formula & space group & theory & result \\
\hline
La2Fe4Co13 & R3m & r²SCAN & resistivity times mean free path along worst axis 21.7 ×10⁻¹⁶ Ω m²; spin polarisation of current 80 % \\
Fe6AlGe & #123 & r²SCAN & resistivity times mean free path along worst axis 12.6 ×10⁻¹⁶ Ω m²; spin polarisation of current 69 % \\
Y5AsTe5 & #12 & r²SCAN+rVV10 & resistivity times mean free path along worst axis 36.7 ×10⁻¹⁶ Ω m² \\
Tm2Ni3Si5 & #72 & r²SCAN & resistivity times mean free path along worst axis 34.9 ×10⁻¹⁶ Ω m² \\